Calculations on C2H3AgN6O2 (P21/c) with r2SCAN+rVV10 yield an in-plane electron effective mass of 3.8 m0, an electron effective mass for density of states calculations of 3.3 m0, an effective density of states for electrons at T = 300 K of 1.5e+20 per cm³, an energy of the next conduction band above the lowest one of 0.08 eV, an effective hole mass of 12 m0 and an intralayer hole effective mass of 8.7 m0.
Calculations on electrons in BaLaAuSeS2 (Cmcm) with HSE06+SOC yield a peak relaxation-time-normalized power factor at 300 K of 6.2 ×10¹⁰ W/(m K² s), a peak relaxation-time-normalized power factor at 600 K of 20 ×10¹⁰ W/(m K² s) and a peak relaxation-time-normalized power factor at 900 K of 34 ×10¹⁰ W/(m K² s).
With DFT (LDA), we obtain for O1-NiO2 (P-3m1) (-1.6% uniaxial strain along [1-100]) (remark: doubtful: it relaxed to a cell whose proportions differ from the given one's by over 8%) a frequency of the lowest Γ-point optical mode (negative values denote imaginary frequencies) of 511.0 1/cm.
With WC, we obtain for W<sub>2</sub>AuPd<sub>3</sub> intermetallic (Pmm2) an electronic density of states near the Fermi level (within about 0.2 eV) of 0.529 states/eV per atom.
With r2SCAN+U, we obtain for Ca<sub>2</sub>LaMn<sub>4</sub>AmO<sub>12</sub> (Pm) a m(Am) of 5.32 μB.
Calculations on Rb<sub>3</sub>Pa<sub>2</sub>PuTe<sub>6</sub> (rubidium protactinium plutonium telluride) (C2/m) with DFT-HSE06 yield a calculated bandgap E<sub>g</sub> for a single spin orientation of 2.44 eV.
With r2SCAN+rVV10, we obtain for Ag<sub>2</sub>CuCdBr<sub>6</sub> (silver copper cadmium bromide) (P1) a ΔH<sub>f</sub> of -0.6 eV atom⁻¹.
With DFT-r2SCAN, we obtain for Zr<sub>3</sub>Fe<sub>5</sub>Al intermetallic (P6<sub>3</sub>/mcm) a cell volume per atom of 15 Å3/atom.
Calculations on Sn<sub>3</sub>Bi<sub>2</sub>Sb<sub>6</sub> (tin bismuth antimonide) (R-3m) with r2SCAN+rVV10 yield an average Bader volume of Sn of 26.7 Å^3, an average Bader volume of Bi of 33.4 Å^3 and an average Bader volume of Sb of 31.8 Å^3.
Calculations on Si<sub>38</sub>Zr<sub>62</sub> metallic glass with DFT-r2SCAN (remark: a learned potential made the glass; not converged) yield an absolute thermoelectric power at 300 K of 1.3 uV/K.
With DFT-r2SCAN, we obtain for CaMnGe (calcium manganese germanide) (P4/nmm) a ratio of bulk to shear moduli (K/G) of 1.29, a longitudinal sound velocity v<sub>L</sub> of 5.15 km/s, a shear-wave speed c<sub>s</sub> of 3.18 km/s, an average speed of sound of 3.51 km/s, a T<sub>D</sub> of 376 K and a minimum lattice thermal conductivity κ<sub>min</sub> of 0.83 W/mK.
Calculations on an Al<sub>Ti</sub> center in K<sub>2</sub>TiO<sub>3</sub> (potassium metatitanate) (Cmcm) with r2SCAN with HSE06 band edges yield a number of singly occupied orbitals in the +1 charge state of 0.00, a number of singly occupied orbitals in the 0 charge state of 1 and a number of singly occupied orbitals in the -1 charge state of 0.00.
With DFT-r2SCAN, we obtain for Ba<sub>2</sub>Pd<sub>4</sub>AgSn<sub>3</sub> intermetallic (P-4m2) a Sn 5s electron count per atom (filled states) of 1.6, a DOS-weighted average of E − E<sub>F</sub> over occupied Sn 5s states of -7.39 eV, a Sn 5p electron count per atom (filled states) of 3.0 and a DOS-weighted average of E − E<sub>F</sub> over occupied Sn 5p states of -2.52 eV.
With HSE06+SOC, we obtain for holes in ZrTe<sub>5</sub> (zirconium pentatelluride) (Cmcm) a thermopower at 300 K for a doping level of 1e+19 cm⁻³ of 154 uV/K and a thermopower at 300 K for a doping level of 1e+20 cm⁻³ of 84 uV/K.
With r2SCAN+U, we obtain for Ba<sub>2</sub>YFe<sub>3</sub>O<sub>8</sub> (barium yttrium iron oxide) (P4/mmm) (calculated at 300 K) a κ<sub>ph</sub> ∥ a of 5.6 W/mK, a b-axis lattice thermal conductivity of 5.6 W/mK and a lattice thermal conductivity along the c axis of 2.4 W/mK.
Calculations on the 193Ir Mössbauer resonance in Sr<sub>2</sub>Ir<sub>3</sub>Ge (strontium iridium germanide) (R-3m) with DFT-r2SCAN yield an isomer shift (IS) at the Ir site relative to Ir metal of 0.42 mm/s.